DFT results

| Compound | Symmetry | Functional | Result |
|---|---|---|---|
| Li5 Na2 Sn4 | No. 166 | r2SCAN meta-GGA | electron occupation of the 5s subshell per tin atom 1.6; DOS-weighted average of E − EF over occupied Sn 5s states -7.07 eV; electron occupation of the 5p subshell per tin atom 3.3; DOS-weighted average of E − EF over occupied Sn 5p states -1.95 eV |
| Ag3Mn(IO3)6 | P-1 | r2SCAN meta-GGA | electron occupation of the 4d subshell per silver atom 9.9; mean energy of the filled silver 4d states measured from the valence band edge -1.15 eV; electron occupation of the 3d subshell per manganese atom 4.9; mean energy of the filled manganese 3d states measured from the valence band edge -2.93 eV; electron occupation of the 5p subshell per iodine atom 2.2; mean energy of the filled iodine 5p states measured from the valence band edge -5.96 eV |
| ZnSbAsO6 | P-31c | r2SCAN meta-GGA | electron occupation of the 3d subshell per zinc atom 10; mean energy of the filled zinc 3d states measured from the valence band edge -3.95 eV; electron occupation of the 5s subshell per antimony atom 0.7; mean energy of the filled antimony 5s states measured from the valence band edge -8.04 eV; electron occupation of the 5p subshell per antimony atom 1.1; mean energy of the filled antimony 5p states measured from the valence band edge -4.61 eV |
| Mn1 Sb3 Zr5 | No. 189 | r2SCAN meta-GGA | electron occupation of the 4d subshell per zirconium atom 3.3; DOS-weighted average of E − EF over occupied Zr 4d states -1.97 eV; electron occupation of the 3d subshell per manganese atom 5.6; DOS-weighted average of E − EF over occupied Mn 3d states -2.82 eV; electron occupation of the 5s subshell per antimony atom 1.5; DOS-weighted average of E − EF over occupied Sb 5s states -10.31 eV |
| Ge4 La2 Pt1 Rh3 | No. 115 | r2SCAN meta-GGA | electron occupation of the 5d subshell per lanthanum atom 2.1; DOS-weighted average of E − EF over occupied La 5d states -2.70 eV; electron occupation of the 4f subshell per lanthanum atom 0.2; DOS-weighted average of E − EF over occupied La 4f states -1.91 eV; electron occupation of the 4d subshell per rhodium atom 8.4; DOS-weighted average of E − EF over occupied Rh 4d states -2.72 eV |
| BaPdPtAl | R3m | r2SCAN meta-GGA | electron occupation of the 3p subshell per aluminum atom 2.2; DOS-weighted average of E − EF over occupied Al 3p states -3.15 eV |
| Au1 Ba1 Sr1 | No. 107 | r2SCAN+rVV10 | electron occupation of the 5p subshell per barium atom 6.0; DOS-weighted average of E − EF over occupied Ba 5p states -14.39 eV; electron occupation of the 5d subshell per gold atom 9.8; DOS-weighted average of E − EF over occupied Au 5d states -4.64 eV |
| Cu7PS6 | P213 | r2SCAN meta-GGA | electron occupation of the 3d subshell per copper atom 9.8; mean energy of the filled copper 3d states measured from the valence band edge -1.94 eV; electron occupation of the 3p subshell per phosphorus atom 2.9; electron occupation of the 3p subshell per sulfur atom 4.7; mean energy of the filled sulfur 3p states measured from the valence band edge -4.46 eV |